Simulation summary

Ag2ZnGeSe4 (space group I-4), Al on Ge's site, in the growth that favours it most / r2SCAN with HSE06 band edges / formation energy with Fermi level at valence band top (charge +1) 1.30 eV / formation energy with Fermi level at valence band top (charge 0) 0.85 eV / formation energy with Fermi level at valence band top (charge -1) 0.90 eV
BaTi2O5 (space group Pnma), K on Ba's site, in the growth that favours it most / r2SCAN with HSE06 band edges (remark: further charges may be stable) / formation energy with Fermi level at valence band top (charge -1) 2.79 eV
cubic perovskite strontium metasilicate, La_Sr center, at the defect's most favorable μ limit / r2SCAN with HSE06 band edges / formation energy with Fermi level at valence band top (charge +1) -3.50 eV / formation energy with Fermi level at valence band top (charge 0) 1.20 eV
post-aragonite barium carbonate, Li_i center, at the defect's most favorable μ limit / r2SCAN with HSE06 band edges (remark: further charges may be stable) / formation energy with Fermi level at valence band top (charge +1) -1.72 eV / formation energy with Fermi level at valence band top (charge 0) 3.02 eV
CaLu2O4 (calcium lutetium oxide) (space group #62), Lu_Ca center, at the defect's most favorable μ limit / r2SCAN with HSE06 band edges / formation energy with Fermi level at valence band top (charge +1) -3.79 eV / formation energy with Fermi level at valence band top (charge -1) 6.30 eV
MgZn3Se4 (space group I-42m), F on Se's site, in the growth that favours it most / r2SCAN with HSE06 band edges / formation energy with Fermi level at valence band top (charge +1) 0.31 eV / formation energy with Fermi level at valence band top (charge -1) 4.62 eV
ordered Hf0.875Zr0.125O2 (space group #1), V_Zr center, at the defect's most favorable μ limit / r2SCAN with HSE06 band edges / formation energy with Fermi level at valence band top (charge -4) 13.40 eV
YAl7N8 (yttrium aluminum nitride) (space group #8), Mg_Al center, Wyck. 2a, frac. coords. 0.1 0 0.67, most defect-favoring growth limit / r2SCAN with HSE06 band edges (remark: further charges may be stable) / formation energy with Fermi level at valence band top (charge 0) 1.36 eV / formation energy with Fermi level at valence band top (charge -1) 2.35 eV
calcium metavanadate (space group #12), Vac_O center, Wyckoff position 4i (0.09, 0, 0.73), at the chemical potential limit that most favours the defect / r2SCAN with HSE06 band edges (remark: further charges may be stable) / formation energy with Fermi level at valence band top (charge +2) -3.10 eV / formation energy with Fermi level at valence band top (charge +1) -0.86 eV
SrSiN2 (space group #14), C_N center, Wyckoff site 4e at 0.28, 0.73, 0.12, growth conditions giving the lowest defect formation energy / r2SCAN with HSE06 band edges / formation energy with Fermi level at valence band top (charge +1) 1.11 eV / formation energy with Fermi level at valence band top (charge 0) 1.65 eV / formation energy with Fermi level at valence band top (charge -1) 3.19 eV
CdP4 (space group P21/c), C on P's site, site 4e at 0.4 0.6 0.1, in the growth that favours it most / r2SCAN with HSE06 band edges / formation energy with Fermi level at valence band top (charge +1) 2.42 eV / formation energy with Fermi level at valence band top (charge 0) 2.03 eV / formation energy with Fermi level at valence band top (charge -1) 2.12 eV
orthorhombic silver thiogallate, Mg_Ga center, at the defect's most favorable μ limit / r2SCAN with HSE06 band edges / formation energy with Fermi level at valence band top (charge +1) 1.22 eV / formation energy with Fermi level at valence band top (charge 0) 1.27 eV / formation energy with Fermi level at valence band top (charge -1) 1.39 eV
CdZn2S3 (cadmium zinc sulfide) (space group #9), Li_Cd center, at the defect's most favorable μ limit / r2SCAN with HSE06 band edges / formation energy with Fermi level at valence band top (charge +1) 0.99 eV / formation energy with Fermi level at valence band top (charge -1) 1.47 eV
beta-RbSmMo2O8, Rb_Sm center, at the defect's most favorable μ limit / r2SCAN with HSE06 band edges (remark: further charges may be stable) / formation energy with Fermi level at valence band top (charge -1) 5.40 eV / formation energy with Fermi level at valence band top (charge -2) 7.77 eV
SrSi7P10 (space group #1), Si_i center, at the defect's most favorable μ limit / r2SCAN with HSE06 band edges (remark: further charges may be stable) / formation energy with Fermi level at valence band top (charge +3) -0.61 eV / formation energy with Fermi level at valence band top (charge +2) -0.95 eV / formation energy with Fermi level at valence band top (charge +1) 0.34 eV / formation energy with Fermi level at valence band top (charge 0) 1.68 eV
Ta2Pt3Se8 (tantalum platinum selenide) (space group #55), As_Se center, 4g (0.03, 0.84, 0), in the defect's most favourable growth limit / r2SCAN with HSE06 band edges / formation energy with Fermi level at valence band top (charge +1) 1.02 eV / formation energy with Fermi level at valence band top (charge 0) 1.25 eV / formation energy with Fermi level at valence band top (charge -1) 1.84 eV
KPO3 (space group P21/c), O vacancy, site 4e at 0.27 0.55 0.03, in the growth that favours it most / r2SCAN with HSE06 band edges (remark: further charges may be stable) / formation energy with Fermi level at valence band top (charge +2) -4.75 eV / formation energy with Fermi level at valence band top (charge +1) -1.17 eV / formation energy with Fermi level at valence band top (charge 0) 0.89 eV
Ag2InGaO4 (silver indium gallium oxide) (space group #164), F_O center, 2d position (1/3, 2/3, 0.42), host decomposition products as chemical reservoirs / r2SCAN with HSE06 band edges / formation energy with Fermi level at valence band top (charge +1) -0.24 eV / formation energy with Fermi level at valence band top (charge 0) 1.46 eV
Cu2InBSe4 (space group #82), In_Cu center, 2c site (0, 0.5, 0.25), most favorable growth conditions for this defect / r2SCAN with HSE06 band edges / formation energy with Fermi level at valence band top (charge +2) 0.50 eV / formation energy with Fermi level at valence band top (charge +1) 1.50 eV / formation energy with Fermi level at valence band top (charge 0) 2.52 eV / formation energy with Fermi level at valence band top (charge -1) 4.42 eV / formation energy with Fermi level at valence band top (charge -2) 6.08 eV
silver permanganate (space group #14), O_i center, chemical potentials set by the host's decomposition products / r2SCAN with HSE06 band edges / formation energy with Fermi level at valence band top (charge +2) 1.80 eV / formation energy with Fermi level at valence band top (charge +1) 0.94 eV / formation energy with Fermi level at valence band top (charge 0) 1.54 eV / formation energy with Fermi level at valence band top (charge -1) 2.80 eV
RuSi4P4 (space group #1), V_P center, Wyck. 1a, frac. coords. 0.16 0.02 0.32, most defect-favoring growth limit / r2SCAN with HSE06 band edges / formation energy with Fermi level at valence band top (charge +1) 1.67 eV / formation energy with Fermi level at valence band top (charge 0) 2.76 eV / formation energy with Fermi level at valence band top (charge -1) 4.04 eV / formation energy with Fermi level at valence band top (charge -2) 5.90 eV / formation energy with Fermi level at valence band top (charge -3) 7.80 eV
ZnSc2S4 (space group Fd-3m), interstitial S, in the growth that favours it most / r2SCAN with HSE06 band edges / formation energy with Fermi level at valence band top (charge +2) 1.19 eV / formation energy with Fermi level at valence band top (charge +1) 1.43 eV / formation energy with Fermi level at valence band top (charge 0) 1.87 eV
ZrSnF6 (zirconium tin fluoride) (space group #13), Sn_i center, at the defect's most favorable μ limit / r2SCAN+rVV10 with HSE06 band edges / formation energy with Fermi level at valence band top (charge +4) -5.44 eV / formation energy with Fermi level at valence band top (charge +3) -3.89 eV / formation energy with Fermi level at valence band top (charge +2) -2.87 eV / formation energy with Fermi level at valence band top (charge 0) 3.02 eV / formation energy with Fermi level at valence band top (charge -1) 6.92 eV
BaMg3TiN4 (barium magnesium titanium nitride) (space group #8), Li_Mg center, Wyck. 2a, frac. coords. 0.18 0 0.56, most defect-favoring growth limit / r2SCAN with HSE06 band edges / formation energy with Fermi level at valence band top (charge 0) 1.69 eV / formation energy with Fermi level at valence band top (charge -1) 2.42 eV
marcasite-type osmium ditelluride, N_Te center, at the defect's most favorable μ limit / r2SCAN with HSE06 band edges (remark: further charges may be stable) / formation energy with Fermi level at valence band top (charge +1) 4.28 eV / formation energy with Fermi level at valence band top (charge 0) 5.29 eV / formation energy with Fermi level at valence band top (charge -1) 6.44 eV
KNaSmTaO5 (space group P4/nmm), F on O's site, site 8j at 0.02 0.02 0.67, in the growth that favours it most / r2SCAN with HSE06 band edges (remark: further charges may be stable) / formation energy with Fermi level at valence band top (charge +1) -3.12 eV / formation energy with Fermi level at valence band top (charge 0) 1.26 eV / formation energy with Fermi level at valence band top (charge -1) 6.42 eV
ordered Cd0.8Zn0.2S (space group #160), N_S center, Wyck. 3a, frac. coords. 0 0 0.65, most defect-favoring growth limit / r2SCAN with HSE06 band edges / formation energy with Fermi level at valence band top (charge +3) 3.28 eV / formation energy with Fermi level at valence band top (charge +2) 2.94 eV / formation energy with Fermi level at valence band top (charge 0) 3.29 eV / formation energy with Fermi level at valence band top (charge -1) 4.02 eV
cinnabar-type mercury selenide (space group #154), As_Se center, at the defect's most favorable μ limit / r2SCAN+rVV10 with HSE06 band edges (remark: further charges may be stable) / formation energy with Fermi level at valence band top (charge +3) 0.81 eV / formation energy with Fermi level at valence band top (charge +2) 0.49 eV / formation energy with Fermi level at valence band top (charge +1) 0.32 eV / formation energy with Fermi level at valence band top (charge 0) 0.86 eV / formation energy with Fermi level at valence band top (charge -1) 1.28 eV
Ba2MgGa2P4 (space group C2/m), Ga vacancy, in the growth that favours it most / r2SCAN with HSE06 band edges (remark: further charges may be stable) / formation energy with Fermi level at valence band top (charge +1) 0.80 eV / formation energy with Fermi level at valence band top (charge -1) 1.40 eV / formation energy with Fermi level at valence band top (charge -3) 3.18 eV
2H-tungsten ditelluride, H_i center, at the defect's most favorable μ limit / r2SCAN+rVV10 with HSE06 band edges / formation energy with Fermi level at valence band top (charge +1) 0.52 eV / formation energy with Fermi level at valence band top (charge 0) 1.42 eV / formation energy with Fermi level at valence band top (charge -1) 2.67 eV / formation energy with Fermi level at valence band top (charge -2) 4.22 eV
ZnGa2GeN4 (space group I-42m), N vacancy, in equilibrium with the phases into which the crystal would decompose / r2SCAN with HSE06 band edges / formation energy with Fermi level at valence band top (charge +3) -0.16 eV / formation energy with Fermi level at valence band top (charge +2) 0.06 eV / formation energy with Fermi level at valence band top (charge +1) 0.36 eV / formation energy with Fermi level at valence band top (charge 0) 2.97 eV / formation energy with Fermi level at valence band top (charge -1) 5.92 eV
majindeite (Mg2Mo3O8), Cl_O center, Wyck. 2a, frac. coords. 0 0 0.08, most defect-favoring growth limit / r2SCAN with HSE06 band edges (remark: further charges may be stable) / formation energy with Fermi level at valence band top (charge +1) -0.59 eV